## HfSnSe4 (space group C2/m), sheet, 2 layers
PET-MAD-S 1.6+D3(BJ) (machine-learned potential) results
cleavage energy: 0.32 J/m2

## PdTe2 (space group P-3m1), +2.4% biaxial strain in the (0001) plane, other dimensions held
PBEsol results
resistivity times mean free path, ρλ (in the basal plane): 13.08 10⁻¹⁶ Ω m²
resistivity times mean free path, ρλ (along c): 16.03 10⁻¹⁶ Ω m²
energy relative to the unstrained cell: 14.61 meV/atom
mean in-plane stress, positive in tension: 3.869 GPa

## NbSn2 (space group #70)
PBE results
magnetic moment: 0.00 μB/atom

## Zr2TaWN2 (space group #99)
PET-OMat-S (machine-learned potential) results
bulk modulus: 136 GPa

## Pb2HgSn2Te5 (space group #99), under 4 GPa
PBEsol results
density of states within about 0.2 eV of the Fermi level: 0.303 states/eV per atom

## TmWIr6 (space group P4/mmm)
PBEsol results
energy to lift an f electron into the empty bands, in the Hubbard-I limit: 3.2 eV

## TaWMo2 (space group Fm-3m)
PBE results
lowest optical phonon at the zone centre (negative if imaginary): 160.6 cm⁻¹

## rock-salt AgCl, +3% (110) biaxial strain, out-of-plane dimension fixed
PBE results
static dielectric constant: 28.3
lab value: unstrained AgCl (Fm-3m): static permittivity 11.2 (293 K, at 10 kHz)